Calculated properties

amorphous Si50B22Li18Al10 oxide by r2SCAN+rVV10 (remark: a learned potential made the glass) → compressional wave velocity 5.48 km/s, shear wave velocity 3.16 km/s
TaMnCoAl (F-43m), pressure: 1.5 GPa by DFT-PBEsol → volume per atom 12.6 Å^3/atom
BaSeI (Immm) by DFT-r2SCAN → calculated minimum direct band gap 2.442 eV
LaPd6Al12 (R-3m) by DFT-r2SCAN → K0 115 GPa
Ba3RuN3 (P63/m) by DFT-r2SCAN → calculated E_gap 0.00 eV
ZrRh6Ge4 (P-6m2) by DFT-r2SCAN (remark: metallic, and in good metals electrons carry most of the heat) → Pugh's ratio B/G 2.74, longitudinal speed of sound 5.59 km/s, transverse elastic wave velocity vt 2.77 km/s, average sound speed v_avg 3.11 km/s, Debye temperature TD 375 K, minimum phonon thermal conductivity 1.0 W/(m K)
KRhBeH6 (P312) by DFT-r2SCAN → NN Rh–H separation 1.65 Å, NN Be–H separation 1.69 Å, NN K–H separation 2.51 Å
SrZnAl (C2/m) by DFT-r2SCAN → crystal density 4.08 g/cm³, ΔE vs. competing phases 15 meV atom⁻¹, cohesion energy 2.56 eV per atom, electronic DOS g(EF) 0.53 per eV per atom